First-principles data

amorphous silicon-oxygen (33.3 at.% Si and 66.7 at.% O), substitutional platinum impurity at the silicon site (Pt_Si), mean over sites / hybrid DFT (HSE06) (remark: this method missed its lab check; a learned potential made the glass; HSE06 spreads holes too much in silica) / +1 → 0 charge transition level above the valence band top, atoms fixed in the relaxed structure of charge state +1 2.12 eV / vertical charge transition level below the CBM, charge +1 to 0 5.38 eV / 0 → +1 charge transition level above the valence band top, atoms fixed in the relaxed structure of charge state 0 0.20 eV / vertical charge transition level below the CBM, charge 0 to +1 7.29 eV / 0 → -1 charge transition level above the valence band top, atoms fixed in the relaxed structure of charge state 0 4.71 eV / vertical charge transition level below the CBM, charge 0 to -1 2.78 eV
YAl [No. 63] / DFT (r2SCAN) / logarithmic volume derivative of the magnetic moment -0.80 / inverse volume compressibility 63.2 GPa
Rb4NaH5 [R-3m] / evGW@r2SCAN / calculated E_gap 6.3 eV
Y12Cu5In [No. 71] / DFT (r2SCAN) / Y 4d partial density of states at the Fermi level per eV per Y atom 0.84 / Cu 3d partial density of states at the Fermi level per eV per Cu atom 0.085 / In 5s partial density of states at the Fermi level per eV per In atom 0.039 / In 5p partial density of states at the Fermi level per eV per In atom 0.41
Zr3CoBi [No. 11] / MACE-MPA-0 (machine-learned potential) / V/N 21 Å³ per atom
Nb2Rh3In [P4/mmm] / DFT (r2SCAN) / per-atom electron population of the occupied In(5p) states 2.1 / centroid of the occupied In 5p PDOS (EF = 0) -4.04 eV
Ta4FeP [No. 124], +2.4% biaxial strain in the (001) plane / SevenNet-l3i5 (machine-learned potential) / strain energy 10.50 meV atom⁻¹ / average in-plane normal stress (+ tensile, − compressive) 4.606 GPa
CH4N6 [No. 14] / r2SCAN+rVV10 / energy above the convex hull 275 meV atom⁻¹ / cohesive energy Ec 4.10 eV atom⁻¹ / calculated density 1.69 g/cc
BaV2O6·H2O [No. 19], on the r2SCAN structure / r2SCAN with independent particles and HSE06's gap, where absorption reaches 1 per μm / calculated optical band gap 4.77 eV
C16 Zr2Ni [No. 140] / DFT (PBEsol) (remark: without LO-TO splitting) / maximum zone-center phonon frequency (no LO-TO splitting) 226 cm⁻¹
monolayer InSe on a graphite electrode / r2SCAN+rVV10 / work of adhesion W_adh for rigid separation 0.272 J/m² / interlayer distance 3.45 Å / work function Φ of the contact 4.23 eV / ΔE_vac on adding the sheet 0.230 eV
Co2Ni9Ga [No. 123] / DFT (r2SCAN) / per-atom electron population of the occupied Ga(4p) states 2.6 / centroid of the occupied Ga 4p PDOS (EF = 0) -4.49 eV